Computed values

| Compound | Symmetry | Case | Functional | Result | measured |
|---|---|---|---|---|---|
| anti-ThCr2Si2-type BiGd2O2 | - | - | r2SCAN | density 8.85 g/cm³ | - |
| monoclinic Cd3PdSr2 | #8 | - | r2SCAN | density 6.34 g/cm³; energy above competing phases 41 meV/atom; states at Fermi level 0.67 per eV per atom | - |
| Ti3MoCo2 | Cmmm | - | r2SCAN | density 7.025 g/cm³; mean distance to the nearest neighbour 2.613 Å; lattice constant a 4.310 Å; lattice constant b 12.93 Å; lattice constant c 6.063 Å; mean distance from Co to its 8 nearest neighbours 2.628 Å | - |
| rhombohedral Nb3Ti4C2N5 | #166 | - | r2SCAN | density 6.56 g/cm³; energy above competing phases 49 meV/atom; cohesive energy 6.95 eV/atom; states at Fermi level 0.40 per eV per atom | - |
| Ge4Se3Te | Cmmm | - | r2SCAN | density 5.840 g/cm³; mean distance to the nearest neighbour 2.826 Å; lattice constant a 8.068 Å; lattice constant b 11.43 Å; lattice constant c 4.040 Å; mean distance from the Ge site to its 6 nearest neighbours 2.856 Å | - |
| Y2PbTe | I41/amd | - | r2SCAN+rVV10 | density 7.09 g/cm³; energy above competing phases -25 meV/atom; cohesive energy 4.80 eV/atom; states at Fermi level 0.14 per eV per atom | - |
| glassy silicon aluminum oxide (Si0.91Al0.09O1.955) | - | - | a learned potential | density 2.207 g/cm³; number density 66.257 atoms/nm³; mean coordination of the cations 3.999 | - |
| antiperovskite ZnCo3C | - | - | r2SCAN | density 8.19 g/cm³; energy above competing phases 131 meV/atom; cohesive energy 4.55 eV/atom | - |
| hexagonal La2O3 | - | - | r2SCAN | density 6.58 g/cm³; energy above competing phases -448 meV/atom; cohesive energy 6.96 eV/atom | density = 6.51 g/cm³ (approximate), cohesive energy = 6.98 eV per atom (atomization enthalpy at 298 K, from measured heats, thermochemical cycle) |
| rhombohedral Ti6ScC3 | #166 | - | r2SCAN | density 4.29 g/cm³; energy above competing phases 33 meV/atom; cohesive energy 6.13 eV/atom; states at Fermi level 0.65 per eV per atom | - |
| stishovite (SiO2) | - | - | r2SCAN | density 4.27 g/cm³; cohesive energy 6.33 eV/atom | density = 4.285 g/cm³ (stishovite, 296 K, X-ray diffraction), cohesive energy = 1809.7 kJ/mol (stishovite, 298 K, enthalpy of atomisation from thermochemical data) |
| Li4LuSc3Te8 | C2/m | - | HSE06 | density 5.437 g/cm³; mean distance to the nearest neighbour 2.921 Å; lattice constant a 13.74 Å; lattice constant b 8.350 Å; lattice constant c 9.970 Å; β of the conventional cell 133.5 ° | - |
| Li2BiSbSe2S2 | R-3m | - | optB88-vdW | density 5.23 g/cm³; energy above competing phases 24 meV/atom | - |
| Co3Ni3Cu2 | Pmn21 | 2 + 2 superlattice | PBEsol | density 9.379 g/cm³; mean distance to the nearest neighbour 2.435 Å; lattice constant a 8.058 Å; lattice constant b 4.965 Å; lattice constant c 4.249 Å; mean distance from Ni to its 12 nearest neighbours 2.466 Å | - |
| triclinic NbYTlO2 | #1 | - | r2SCAN | density 7.67 g/cm³; energy above competing phases 130 meV/atom; states at Fermi level 0.26 per eV per atom | - |
| hexagonal Zn3Cu2Ca | #191 | - | r2SCAN | density 6.26 g/cm³; energy above competing phases -11 meV/atom; cohesive energy 2.62 eV/atom; states at Fermi level 0.39 per eV per atom | - |
| orthorhombic W23OsN48 | #21 | - | r2SCAN | density 5.67 g/cm³; energy above competing phases 206 meV/atom; cohesive energy 6.10 eV/atom | - |
| rhombohedral YGd3O6 | #148 | - | r2SCAN | density 7.00 g/cm³; energy above competing phases 15 meV/atom; cohesive energy 7.07 eV/atom | - |
| SrLa2Ag6 | P6/mmm | - | r2SCAN | density 7.370 g/cm³; mean distance to the nearest neighbour 2.951 Å; lattice constant a 8.289 Å; lattice constant c 3.835 Å; mean distance from Ag to its 3 nearest neighbours 2.763 Å | - |
| cubic CuCaSb | #216 | - | r2SCAN | density 5.448 g/cm³; mean distance to the nearest neighbour 2.815 Å; lattice constant a 6.501 Å; mean distance from Sb to its 4 nearest neighbours 2.815 Å | - |
| orthorhombic Hf2PbCaO6 | #44 | - | PBEsol | density 8.787 g/cm³; mean distance to the nearest neighbour 2.144 Å; lattice constant a 5.761 Å; lattice constant b 8.021 Å; lattice constant c 5.728 Å; mean distance from the Ca site to its 5 nearest neighbours 2.412 Å | - |
| Mg6Ag5Tl | P4/mmm | - | r2SCAN | density 6.48 g/cm³; energy above competing phases 8 meV/atom; cohesive energy 2.40 eV/atom; states at Fermi level 0.28 per eV per atom | - |
| monoclinic Hf6CN5 | #12 | - | r2SCAN | density 13.58 g/cm³; energy above competing phases 11 meV/atom; cohesive energy 7.60 eV/atom; states at Fermi level 0.25 per eV per atom | - |
| monoclinic YLa5N4 | #12 | - | r2SCAN | density 6.42 g/cm³ | - |